When monoclinic CsH<sub>4</sub>NO in C2/m is calculated with r²SCAN+rVV10, the m*<sub>DOS</sub>,h is 14 m0, the N<sub>V</sub> (300 K) is 1.3e+21 per cm³ and the energy offset between the first and second valence bands is 0.00 eV.